Simulation summary

[PBEsol] Cd3Zn2SSe4 (R3m, no. 160): unit-cell volume (hexagonal axes) = 751.8 Å³, number of formula units Z = 3
[r2SCAN] SnP2S6 (R3, no. 146): cell volume (hexagonal axes, 27 atoms) = 648.5 Å³, volume per atom = 24.02 Å³
[r2SCAN] BaNiAuGa2 (P4/nmm): unit cell volume = 211.5 Å³, number of atoms in the cell = 10
[r2SCAN] Ag2Mn3V3O12 (C2/c, no. 15): conventional cell volume = 975.2 Å³, number of atoms in the cell = 80, volume per atom = 12.19 Å³
[PET-OMat-S (machine-learned potential)] SnGeSSe (R3m, no. 160): unit cell volume (hexagonal axes) = 296.8 Å³, number of formula units Z = 3
[r2SCAN] Be2GeO4 (Cmc21, no. 36): volume of the conventional unit cell = 255.1 Å³, number of formula units Z = 4
[HISS+SOC] Pb6CdSTe6 (R3m) (remark: doubtful: this method may have relaxed the cell to another structure than the given one): volume of the conventional unit cell (hexagonal axes, 42 atoms) = 1378 Å³
[HSE06+D3] Cu2BeSnTe4 (I-4, no. 82): volume of the conventional unit cell (16 atoms) = 411.7 Å³, volume per atom = 25.73 Å³